[r2SCAN+U] Zn2Mn3O5 (space group Cm): unit cell volume (Z = 4) = 505.6 Å³
[DFT (r2SCAN)] tetragonal Ir₂AuB₂ (space group I4/mmm): unit cell volume (Z = 2) = 121.6 Å³, volume per atom = 12.16 Å³